Simulation summary

MACE-MPA-0 (machine-learned potential) run on NaNiTiS₄ (Cm, no. 8), at p = 2.5 GPa (remark: without LO-TO splitting) finished: highest optical phonon frequency at Γ = 369 1/cm
DFT (r2SCAN) run on CaTlSbBr₂Cl₄ (C2, no. 5), uniaxially strained by +3% along [001], zero transverse strain (remark: without LO-TO splitting) finished: highest optical phonon frequency at Γ = 235 1/cm
DFT (r2SCAN) run on Cd₅HgSSe₅ (R3, no. 146) (remark: without LO-TO splitting) finished: highest optical phonon frequency at Γ = 258 1/cm
rVV10 run on C₅H₅BrClN (Pca2₁, no. 29), at p = 0.5 GPa (remark: without LO-TO splitting) finished: highest optical phonon frequency at Γ = 3154 1/cm